Simulation summary

TlHgInCl2 (space group P21/m)
functional: r²SCAN+rVV10 shifted to the HSE06 gap
long-wavelength index of refraction: 2.64
optical permittivity ε_opt: 6.95
RI at 589 nm: 3.09
Δn (long-wavelength limit): 0.227
birefringence (λ = 589 nm): 0.425
threshold energy for direct absorption of 1 per micrometer: 2.07 eV

C9H8ClCoN3O3 (space group Cc)
functional: r²SCAN+rVV10
nearest-neighbour bond length d(O–H): 0.98 Å
nearest-neighbour bond length d(N–H): 1.02 Å
nearest-neighbour bond length d(C–H): 1.08 Å
nearest-neighbour bond length d(C–O): 1.25 Å
shortest N–N distance: 1.33 Å
nearest-neighbour bond length d(C–N): 1.34 Å

Ba7Pt2Au2In (space group I4/mmm)
functional: DFT-r2SCAN
density of states at the Fermi level with spin-orbit coupling: 0.70 per eV per atom

Pd6Au2Ga (space group P42/mnm)
functional: DFT-r2SCAN
Pd 4d projected DOS at the Fermi level (states/eV per Pd atom): 0.44
Au 5d projected DOS at the Fermi level (states/eV per Au atom): 0.19
Ga 4s projected DOS at the Fermi level (states/eV per Ga atom): 0.11
Ga 4p projected DOS at the Fermi level (states/eV per Ga atom): 0.14

MnPt5 (space group Cmmm), +1% biaxial strain in the (010) plane
functional: DFT-PBEsol
wavenumber of the lowest-lying optical phonon at the Brillouin zone centre (negative if imaginary): 99.47 cm^-1

Rb2NaMoCl6 (space group Fm-3m)
functional: DFT-HSE06
max abs(m) in Mo atomic spheres: 2.09 Bohr magnetons

TiGeTe6 (space group C2/m)
functional: r²SCAN with spin–orbit coupling
remark: The undoped crystal's own electrons and holes change the coefficient by 10 μV/K or more up to 10¹⁹ per cm³ at 600 K and up to 10²⁰ at 900 K, and the second set's often at heavier doping and lower temperature too. Those values, of which some even have their sign reversed, hang on the gap, and on giving electrons and holes the same relaxation time. r2SCAN usually makes a gap too narrow. HSE06 gives these bands a gap of 0.48 eV
intrinsic Seebeck coefficient along the least conductive principal axis at 300 K: -425 μV K⁻¹
intrinsic Seebeck coefficient along the least conductive principal axis at 600 K: -251 μV K⁻¹
intrinsic Seebeck coefficient along the least conductive principal axis at 900 K: -158 μV K⁻¹

AgS2IO8 (space group C2/m)
functional: r²SCAN+rVV10 shifted to the HSE06 gap
long-wavelength index of refraction: 1.90
optical permittivity ε_opt: 3.62
RI at 589 nm: 1.96
Δn (long-wavelength limit): 0.370
birefringence (λ = 589 nm): 0.426
V_d: 22